Calculations on the (001) surface of Ag2Cu3 (I4/mmm) (8.7 Å film) with HSE06 hybrid DFT (remark: doubtful: it includes the strain energy of another functional's geometry) yield a surface energy σ of 0.85 J m⁻².
Calculations on the (110) surface plane of Au2CuSn3 (Cmcm) (8.3 Å thick film) with PET-OMAD-S (machine-learned potential) yield a surface energy σ of 0.79 J m⁻².
Calculations on the (10-11) surface plane of Ti2SnN (P6_3/mmc) with r2SCAN meta-GGA yield a surface energy σ of 1.40 J m⁻².
Calculations on the (011) surface of La8PdTa6MoO32 (P1) with r2SCAN meta-GGA yield a surface energy σ of 1.17 J m⁻².
With r2SCAN meta-GGA, we obtain for the (101) surface plane of Zn4BeS5 (I-4m2) a surface energy σ of 0.66 J m⁻².
With r2SCAN meta-GGA, we obtain for the (111) surface plane of FeCoNi2 (I4/mmm) a surface energy σ of 2.59 J m⁻².
With DFT (PBEsol), we obtain for the (20-23) surface of V2InN (P63/mmc) a surface energy σ of 1.69 J m⁻².
Calculations on the (023) surface of Ta2VN5 (Cmcm) with r2SCAN meta-GGA yield a surface energy σ of 0.96 J m⁻².
With r²SCAN+rVV10, we obtain for the (201) surface plane of CdInO(OH)2F (Cm) (remark: may be polar) a surface energy σ of 0.75 J m⁻².
Calculations on the (001) surface plane of ThSn2 (Cmcm) with r²SCAN+rVV10 yield a surface energy σ of 1.15 J m⁻².
Calculations on the (101) surface plane of Ti4NbGa3 (I4/mcm) (11.2 Å thick film) with HSE06 hybrid DFT (remark: doubtful: it includes the strain energy of another functional's geometry) yield a surface energy σ of 1.96 J m⁻².
With HISS, we obtain for the (11-20) surface plane of CsCdTlCl6 (P312) (13.6 Å thick film) (remark: doubtful: it includes the strain energy of another functional's geometry) a surface energy σ of 0.12 J m⁻².